DFT results

Q: What does r2SCAN+rVV10 give for TlGaOS [Pca2$_1$]?
A: The effective mass of electrons along the crystallographic a axis is 0.30 m0, the electron mass parallel to the c-axis is 0.49 m0 and the electron effective mass along b is 11 m0.

Q: What does r2SCAN+rVV10 give for thallium tin sulfide (Tl$_2$Sn$_2$S$_5$) [C2/c]?
A: The effective mass of electrons at an angle of 4° to the crystallographic c axis is 0.36 m0, the electron eff. mass (4° off the (100) normal) is 2.2 m0 and the electron effective mass along b is 3.0 m0.

Q: What does r2SCAN+rVV10 give for Cs$_2$PaBr$_5$F [I4mm]?
A: The in-plane (ab) electron effective mass is 6.2 m0.

Task: estimate the r2SCAN+U result for Ag$_2$Ni$_3$(HPO$_4$)(PO$_4$)$_2$ [Ima2].
Answer: electron mass parallel to the c-axis 0.52 m0, electron effective mass along b 0.52 m0 and effective mass of electrons along the crystallographic a axis 0.60 m0

Task: estimate the r2SCAN+rVV10 result for C$_{14}$H$_{14}$CoN$_2$O$_4$ [P-1].
Answer: m$_e$* (2° from [011]) 1.2 m0, electron eff. mass (10° off the (100) normal) 4.8 m0 and m$_e$* (13° from [01−1]) 14 m0

Q: What does r2SCAN+rVV10 give for rubidium potassium silver bromide (Rb$_3$K$_2$AgBr$_6$) [C2/m]?
A: The electron effective mass along b is 0.41 m0 and the electron mass transverse to that direction is 0.40 m0.

Task: estimate the r2SCAN+U result for aluminum vanadium oxide (Al$_2$V$_2$O$_7$) [C2/c].
Answer: electron effective mass along b 5.2 m0, effective electron mass at 9° to the ab-plane normal 10 m0 and effective electron mass at 9° to the a direction 34 m0

Q: What does r2SCAN meta-GGA give for thallium calcium fluoride (TlCaF$_5$) [C2/c]?
A: The electron eff. mass (10° off the (100) normal) is 0.72 m0, the effective mass of electrons at an angle of 10° to the crystallographic c axis is 0.73 m0 and the electron effective mass along b is 0.99 m0.

Q: What does r2SCAN+U give for MnAmSbO$_6$ [P-31c]?
A: The in-plane (ab) electron effective mass is 3.1 m0 and the electron mass parallel to the c-axis is 2.9 m0.

Q: What does r2SCAN+rVV10 give for C$_7$H$_{10}$FO$_7$PS [P-1]?
A: The electron mass parallel to the c-axis is 13 m0 and the effective electron mass at 19° to the a direction is 16 m0.

Task: estimate the r2SCAN meta-GGA result for copper beryllium gallium selenide (CuBeGaSe$_3$) [Cm].
Answer: electron effective mass along b 0.15 m0, effective electron mass at 30° to the a direction 0.18 m0 and effective electron mass at 30° to the ab-plane normal 0.23 m0

Q: What does r2SCAN+rVV10 give for potassium holmium protactinium sulfide (K$_3$Ho$_3$PaS$_8$) [R-3m]?
A: The in-plane (ab) electron effective mass is 0.84 m0 and the electron mass parallel to the c-axis is 0.88 m0.

Q: What does r2SCAN+rVV10 give for strontium tin bismuth arsenide (Sr$_2$SnBiAs) [P2$_1$/m]?
A: The electron effective mass along b is 0.079 m0, the electron mass parallel to the c-axis is 0.20 m0 and the m$_e$* (⊥ bc) is 0.75 m0.

Task: estimate the r2SCAN+U result for lithium manganese bromide (Li$_2$MnBr$_4$) [Cmmm].
Answer: electron mass parallel to the c-axis 0.72 m0 and effective mass of electrons along the crystallographic a axis 8.7 m0

Q: What does r2SCAN+U give for Li6NiO4 [Pmmn]?
A: The electron effective mass along b is 5.3 m0, the effective mass of electrons along the crystallographic a axis is 8.3 m0 and the electron mass parallel to the c-axis is 14 m0.

Task: estimate the r2SCAN meta-GGA result for zinc vanadium oxide (ZnV$_2$O$_6$) [P-31m].
Answer: in-plane (ab) electron effective mass 2.9 m0 and electron mass parallel to the c-axis 5.3 m0

Q: What does r2SCAN meta-GGA give for ZnGeF$_6$ [P-31c]?
A: The in-plane (ab) electron effective mass is 0.54 m0 and the electron mass parallel to the c-axis is 0.48 m0.

Task: estimate the r2SCAN meta-GGA result for Ba$_3$ScB$_9$O$_{18}$ [P6$_3$/m].
Answer: in-plane (ab) electron effective mass 17 m0

Q: What does r2SCAN+rVV10 give for Ga$_2$AtBr [C2/m]?
A: The electron eff. mass (3° off the (100) normal) is 0.29 m0, the electron effective mass along b is 0.39 m0 and the effective mass of electrons at an angle of 3° to the crystallographic c axis is 0.76 m0.

Task: estimate the r2SCAN meta-GGA result for lithium scandium neptunium sulfide (Li$_3$Sc$_2$NpS$_6$) [C2/m].
Answer: electron effective mass along b 0.58 m0, electron eff. mass (9° off the (100) normal) 0.60 m0 and effective mass of electrons at an angle of 9° to the crystallographic c axis 0.85 m0

Task: estimate the r2SCAN+rVV10 result for C$_3$H$_5$N$_9$O$_3$ [P2$_1$].
Answer: electron effective mass along b 3.1 m0

Q: What does r2SCAN meta-GGA give for barium iron nitride (BaFeN$_3$) [Cmcm]?
A: The effective mass of electrons along the crystallographic a axis is 0.54 m0, the electron mass parallel to the c-axis is 2.0 m0 and the electron effective mass along b is 12 m0.

Q: What does r2SCAN meta-GGA give for AgBi2CuO2Se2 [P-4m2]?
A: The in-plane (ab) electron effective mass is 0.18 m0 and the electron mass parallel to the c-axis is 0.55 m0.

Q: What does r2SCAN+rVV10 give for Rb$_3$At$_2$Br [Immm]?
A: The electron effective mass along b is 0.31 m0, the electron mass parallel to the c-axis is 0.32 m0 and the effective mass of electrons along the crystallographic a axis is 0.32 m0.